{"compound": "Co4SiGe", "space_group": "Pmc21", "method": "PET-OMat-S (machine-learned potential)", "formation energy from the elements [eV/atom]": -0.3}
{"compound": "EuZnAsH", "space_group": "P3m1", "method": "r2SCAN meta-GGA", "formation energy from the elements [eV/atom]": -0.9}
{"compound": "Hf₅IrIn₄", "space_group": "P4/mmm", "method": "SCAN", "remark": "doubtful: it includes the strain energy of another functional's geometry", "formation energy from the elements [eV/atom]": -0.5}
{"compound": "GaAl₄As₅", "space_group": "I4̄", "method": "r2SCAN meta-GGA", "formation energy from the elements [eV/atom]": -0.6}
{"compound": "CsCl-type thorium monoselenide", "method": "r2SCAN meta-GGA", "formation energy from the elements [eV/atom]": -1.6}
{"compound": "LiLuAg₂P₂", "space_group": "P3̄m1", "method": "vdW-DF2", "remark": "doubtful: it includes the strain energy of another functional's geometry", "formation energy from the elements [eV/atom]": -0.5}
{"compound": "ZrAs₂Se₅", "space_group": "P6̄m2", "method": "r2SCAN+rVV10", "formation energy from the elements [eV/atom]": -0.6}
{"compound": "In₂B₃P₂Sb₃", "space_group": "Imm2", "method": "SCAN+rVV10", "formation energy from the elements [eV/atom]": 0.3}
{"compound": "V6Rh5Ir", "space_group": "C2/m", "method": "r2SCAN meta-GGA", "formation energy from the elements [eV/atom]": -0.5}